Calculated properties

- Mg<sub>5</sub>Ga<sub>2</sub>Al (No. 194): r2SCAN first-neighbor distance r(Ga–Al) 2.57 Å, first-neighbor distance r(Mg–Al) 2.72 Å, first-neighbor distance r(Mg–Ga) 2.76 Å
- Ca(SCN)2 (C2/c), S on N's site: r2SCAN with HSE06 band edges triple acceptor level (-3/-2) above E<sub>v</sub> 4.53 eV, triple acceptor level (-3/-2) below E<sub>c</sub> 0.07 eV